compound  symmetry  system  method  remark  result
LaAuAs  P3m1  neutral As-on-Au antisite, 27-atom cell  r²SCAN+SOC  doubtful: a reported test of magnetic order or of stability may not show what is said of it  electronic density of states near the Fermi level (within about 0.4 eV) 0.369 states/eV per atom
AlO(OH)  Pmn21  -  B3LYP  -  calculated energy gap 7.9 eV
SrCaMnF6  P312  -  r²SCAN+U  -  convex hull distance ΔE_hull 119 meV per atom; ρ 3.51 g cm⁻³
TiNbAlN  P-6m2  -  r2SCAN meta-GGA  -  heat of formation -1.1 eV per atom
tetragonal MgF2(100) on top of rhombohedral LiTaO3(11-20)  -  -  r²SCAN+rVV10  -  work of separation per unit area 2.24 J/m^2; shortest interatomic distance across the interface 1.83 angstrom; interface dipole (ID) 0.592 eV
Cs2AsTe3  P2_1/c  -  r²SCAN+rVV10  -  Cs 5p PDOS per atom integrated over occupied states 6.0; barycentre of the filled part of the Cs 5p band referenced to the valence band edge Ev -8.68 eV; As 4s PDOS per atom integrated over occupied states 1.8; barycentre of the filled part of the As 4s band referenced to the valence band edge Ev -10.73 eV; As 4p PDOS per atom integrated over occupied states 3.2; barycentre of the filled part of the As 4p band referenced to the valence band edge Ev -3.49 eV
Na4NbO4  I-42m  -  r2SCAN meta-GGA  -  heat of formation -1.9 eV per atom
KTaF6  P42/mcm  -  HISS+SOC  -  calculated energy gap 9.6 eV
Cs2TlPaF8  I-4m2  -  r²SCAN shifted to the HSE06 gap  -  threshold energy for direct absorption of 1 per micrometer 5.42 eV; calculated absorption edge offset above Eg 0.04 eV; threshold energy for direct absorption of 10 per micrometer 5.45 eV; absorption coefficient at 589 nm from direct transitions 0.00 per μm; ideal solar cell efficiency for a 0.5 μm thick absorber with direct absorption only 0.0 %
Sr2RhAu3Ge4  P-4m2  -  r2SCAN meta-GGA  -  CIELAB lightness 78; a* (CIELAB colour) 5; CIE b* 11; chroma C* 12
Sr2N2Br  C2/c  -  r2SCAN meta-GGA  -  average electron effective mass 0.98 mₑ
BaTaRuAs2  I-4m2  -  DFT (PBEsol)  -  lowest optical phonon frequency at Γ (imaginary shown as negative) 59.48 cm-1; phonon contribution to the basal-plane electrical resistivity at 300 K 64.53 μΩ·cm; phonon-limited electrical resistivity ρc at 300 K 389.1 μΩ·cm; λep 0.729; electronic MFP λe (T = 300 K) 2.589 nm
Mg2HgSe3  Cc  -  r²SCAN and r²SCAN+rVV10  -  highest polar longitudinal optical phonon frequency 325 cm-1
Zr3SnO8  P-43m  (100) facet  r2SCAN meta-GGA  -  surface energy γ 1.6 J/m^2
Na2SiO2(OH)2·4H2O  P-1  p-type conduction  HSE06 + SOC  The holes are so heavy that they may hop rather than move in bands, which the calculation assumes  900 K Seebeck coefficient when doped to 1e+18 carriers per cubic centimeter 860 μV K⁻¹; 900 K Seebeck coefficient when doped to 1e+19 carriers per cubic centimeter 662 μV K⁻¹; 900 K Seebeck coefficient when doped to 1e+20 carriers per cubic centimeter 464 μV K⁻¹; 900 K Seebeck coefficient when doped to 1e+21 carriers per cubic centimeter 266 μV K⁻¹
TiVAs  P4/nmm  -  SOGGA  -  electronic density of states near the Fermi level (within about 0.2 eV) 0.626 states/eV per atom